Simulation summary

Calculations on BaCa2PtSr in P4/mmm with DFT-r2SCAN yield a nearest neighbours (Ca–Pt) of 2.89 Å, a nearest neighbours (Ba–Pt) of 3.09 Å and a nearest neighbours (Ba–Sr) of 4.09 Å.
With r2SCAN+rVV10, we obtain for C10H16BrCuN4S2 in C2/c a nearest neighbours (H–C) of 1.08 Å, a nearest neighbours (N–C) of 1.35 Å, a nearest neighbours (C–S) of 1.71 Å, a nearest neighbours (Cu–S) of 2.19 Å and a nearest neighbours (Cu–Br) of 2.39 Å.
Calculations on HfNbSn in P4/nmm with DFT-r2SCAN yield a nearest neighbours (Nb–Nb) of 2.82 Å, a nearest neighbours (Nb–Sn) of 2.89 Å and a nearest neighbours (Hf–Sn) of 2.91 Å.
Calculations on AlCuZn4 in Fmmm with DFT-r2SCAN yield a nearest neighbours (Cu–Al) of 2.37 Å and a nearest neighbours (Cu–Zn) of 2.53 Å.
With DFT-r2SCAN, we obtain for Li2MnGeSe4 in Pmn21 a nearest neighbours (Ge–Se) of 2.36 Å, a nearest neighbours (Li–Se) of 2.51 Å and a nearest neighbours (Mn–Se) of 2.52 Å.
Calculations on Sr3Ag7In2 in R-3m with DFT-r2SCAN yield a nearest neighbours (Ag–Ag) of 2.89 Å, a nearest neighbours (Ag–In) of 2.89 Å, a nearest neighbours (Sr–Ag) of 3.38 Å and a nearest neighbours (Sr–In) of 3.41 Å.
With r2SCAN+U, we obtain for Cl6CoNaSc in P-31c a nearest neighbours (Co–Cl) of 2.46 Å, a nearest neighbours (Sc–Cl) of 2.49 Å and a nearest neighbours (Na–Cl) of 2.82 Å.
Calculations on Cr2Se4V in C2/m with DFT-r2SCAN yield a nearest neighbours (Cr–Se) of 2.50 Å and a nearest neighbours (V–Se) of 2.61 Å.